First-principles data

DFT-PBEsol run on Ru₂CoNi₂Al₅ in P4mm, #99 finished: volume of the unit cell (Z = 1) = 122.8 Å³